First-principles data

r²SCAN run on SnPd14Mg (space group P4/mmm) finished: convex hull distance ΔE_hull = 12 meV atom⁻¹, cohesive energy (E_coh) = 4.15 eV atom⁻¹, electronic DOS g(EF) = 1.05 per eV per atom, unrenormalized Sommerfeld coefficient γ0 = 39.8 mJ/(mol K²), density ρ = 11.13 g/cc, formation energy E_f calculated with spin–orbit coupling (SOC) = -0.254 eV atom⁻¹
r²SCAN run on CrCaOTe2 (space group C2/m) finished: convex hull distance ΔE_hull = 204 meV atom⁻¹, cohesive energy (E_coh) = 4.05 eV atom⁻¹, electronic DOS g(EF) = 0.34 per eV per atom, unrenormalized Sommerfeld coefficient γ0 = 3.95 mJ/(mol K²), density ρ = 5.56 g/cc, formation energy E_f calculated with spin–orbit coupling (SOC) = -1.457 eV atom⁻¹